Calculated properties

compound; symmetry; functional; remark; formation energy per atom [eV per atom]
Hg₆Se₅S; C2, No. 5; LDA; -; -0.20
AgCu₂AsSe₄; P4̄2m, No. 111; r²SCAN; doubtful: it relaxed to a cell whose proportions differ from the given one's by over 8%; 0.01